With SevenNet-0 (machine-learned potential), we obtain for monoclinic intermetallic Y4Ni4Ga (space group C2/m, No. 12) a volume of the unit cell of 349.8 Å³, a number of formula units Z of 2 and a volume per atom of 19.43 Å³.

Calculations on rhombohedral CaAl2B2O7 (space group R32, No. 155) with DFT-r2SCAN yield a cell volume (hexagonal axes) of 471.2 Å³, a number of atoms in the cell of 36 and a volume per atom of 13.09 Å³.

Calculations on monoclinic La4N2Se3 (space group C2/c, No. 15) with PET-OMAD-S (machine-learned potential) yield a cell volume V (Z = 4) of 895.2 Å³ and a volume per atom of 24.87 Å³.

With PET-OMAD-S (machine-learned potential), we obtain for orthorhombic GaAl2NAs2 (space group Imm2, No. 44) a conventional cell volume (12 atoms) of 217.2 Å³ and a volume per atom of 18.10 Å³.

With r2SCAN+U, we obtain for Cu4OF6 (space group P42/nmc) a unit cell volume of 233.2 Å³ and a number of atoms in the cell of 22.

With DFT-r2SCAN, we obtain for cubic intermetallic Sc8Mg3ZnGa4 (space group Pm-3m, No. 221) a cell volume V of 316.7 Å³ and a number of formula units Z of 1.

Calculations on monoclinic Sb4Se3S3 (space group P2/m, No. 10) with r2SCAN+rVV10 yield a volume of the unit cell of 257.9 Å³ and a number of formula units Z of 1.

With DFT-r2SCAN, we obtain for hexagonal strontium gold silicide (SrAuSi) (space group P-6m2, No. 187) a volume of the conventional unit cell (Z = 3) of 220.6 Å³.

Calculations on monoclinic cesium rubidium lutetium fluoride (CsRb2LuF6) (space group P21/c, No. 14) with DFT-r2SCAN yield a unit cell volume of 433.0 Å³ and a number of formula units Z of 2.

Calculations on trigonal Hf3S4Te2 (space group P3m1, No. 156) with r2SCAN+D3(BJ) yield a volume of the unit cell of 223.5 Å³, a number of atoms in the cell of 9 and a volume per atom of 24.84 Å³.

Calculations on tetragonal Cs2PbCl2At2 (space group I4/mmm, No. 139) with DFT-HSE06 yield a volume of the unit cell of 651.4 Å³ and a number of formula units Z of 2.

Calculations on Ti2S3Se (space group P3m1) with r2SCAN+D3(BJ) yield a cell volume of 117.2 Å³ and a number of atoms in the cell of 6.

With DFT-r2SCAN, we obtain for tetragonal barium calcium titanium hydride (BaCa2Ti2H14) (space group I4/mmm, No. 139) a volume of the conventional unit cell of 367.8 Å³ and a number of atoms in the cell of 38.

Calculations on B2 ScRu (space group Pm-3m) with SCAN yield a cell volume of 32.47 Å³, a number of atoms in the cell of 2 and a volume per atom of 16.24 Å³.

With DFT-PBE, we obtain for orthorhombic lanthanum platinum silicide (LaPtSi3) (space group Fmm2, No. 42) a conventional cell volume (Z = 4) of 370.4 Å³.

Calculations on zircon-type ScPO4 (space group I41/amd) with DFT-r2SCAN yield a cell volume of 251.8 Å³ and a number of formula units Z of 4.